CdGa4Bi4S in R3m, #160 was studied in r²SCAN+rVV10, where its energy above hull equals 23 meV/atom, its cohesive energy equals 2.81 eV/atom, its states at Fermi level equals 0.018 per eV per atom, its unenhanced Sommerfeld coefficient equals 0.4 mJ/(mol K²), its density equals 6.92 g/cm³ and its formation energy with spin-orbit coupling equals -0.113 eV/atom.
Within r2SCAN meta-GGA, AlTi4N2S in P-6m2, #187 is found to have an energy above hull of 56 meV/atom, a cohesive energy of 5.86 eV/atom, a states at Fermi level of 0.54 per eV per atom, an unenhanced Sommerfeld coefficient of 10.16 mJ/(mol K²) and a density of 4.58 g/cm³.
Within r2SCAN meta-GGA, RhPtSb in F-43m is found to have an energy above hull of 68 meV/atom, a cohesive energy of 4.86 eV/atom, a states at Fermi level of 0.83 per eV per atom, an unenhanced Sommerfeld coefficient of 5.85 mJ/(mol K²), a density of 12.46 g/cm³ and a formation energy with spin-orbit coupling of -0.270 eV/atom.
Y5AgSn3 in P6_3/mcm, #193 was studied in r2SCAN meta-GGA, where its energy above hull equals 18 meV/atom, its cohesive energy equals 4.46 eV/atom, its states at Fermi level equals 0.61 per eV per atom, its unenhanced Sommerfeld coefficient equals 12.87 mJ/(mol K²), its density equals 6.23 g/cm³ and its formation energy with spin-orbit coupling equals -0.768 eV/atom.